crystal, space group, functional, remark, CBM effective mass [m₀]
Cu2GeS3SeZn, Cm, DFT (PBEsol), doubtful: the gap is so narrow that the bands may be inverted, 0.07